DFT results

Q: What does r2SCAN give for Ta8MnB18 (space group R-3m)?
A: The unit cell volume (hexagonal axes) is 733.9 Å³, the number of atoms in the cell is 81 and the volume per atom is 9.060 Å³.

Q: What does r2SCAN+rVV10 give for In3TiSe3S2 (space group Pm)?
A: The unit cell volume (18 atoms) is 427.0 Å³.

Task: estimate the MACE-MPA-0 (machine-learned potential) result for ZnAuAlO4 (space group R3m).
Answer: unit cell volume (hexagonal axes, 21 atoms) 247.8 Å³

Task: estimate the PBEsol result for AlSb (space group P6_3/mmc).
Answer: unit cell volume (4 atoms) 92.41 Å³ and volume per atom 23.10 Å³